Computed values

We ran DFT-PBEsol on intermetallic CaCoNiSn2 (space group I-4m2) (remark: another spin order may be lower) and found that its total spin moment per formula unit is 0.94 μB.
When MgNi4As2 (space group P42/mnm) is calculated with DFT (r2SCAN), the total spin moment per formula unit is 0.00 μB.
When the yttrium magnesium sulfide Y2MgS4 (space group I-4m2) is calculated with r2SCAN+rVV10, the total spin moment per formula unit is 0.00 μB.
We ran DFT (r2SCAN) on K3 O1 Sb1 (space group P1) and found that its total spin moment per formula unit is 0.00 μB.